CsCu2Sc3Se6 [C2/m] was studied in r2SCAN+rVV10, where its work of adhesion to Ag(001) (r2SCAN+rVV10) equals 0.53 J/m^2.